Calculated properties

Task: estimate the CHGNet 0.3.0 (machine-learned potential) result for calcite-type AlBO₃.
Answer: unit cell volume (hexagonal axes, Z = 6) 242.8 Å³

Task: estimate the r2SCAN+rVV10 result for In2Ge2Te5 (space group P1).
Answer: unit cell volume 601.2 Å³ and number of atoms in the cell 18